Crystal  Space group  Method  Result
CuAl6(PO4)4(OH)8·4H2O  P-1  DFT (r2SCAN)  rate of change of the band gap with pressure 3.9 meV/GPa; computed volume deformation potential of the band gap a_V -0.32 eV; computed direct-gap volume deformation potential a_V -0.33 eV; bulk modulus (K) 81.6 GPa
yttrium indium selenide YInSe3  P3m1  r2SCAN+rVV10  averaged Y self-IFC 131 N/m; averaged In self-IFC 136 N/m; averaged Se self-IFC 105 N/m